First-principles data

Within r2SCAN meta-GGA, orthorhombic Y<sub>2</sub>HfN<sub>3</sub> (Immm) is found to have an energy above hull of 22 meV/atom, a cohesive energy of 6.79 eV/atom, a states at Fermi level of 0.18 per eV per atom, an unenhanced Sommerfeld coefficient of 2.52 mJ/(mol K²), a density of 8.22 g/cm³ and a formation energy with spin-orbit coupling of -1.956 eV/atom. Ga<sub>40</sub>O<sub>60</sub> glass was studied in r2SCAN+rVV10 (remark: a learned potential made the glass), where its vibrational entropy at 300 K equals 2.27 k_B per atom and its zero-point energy equals 71.5 meV/atom.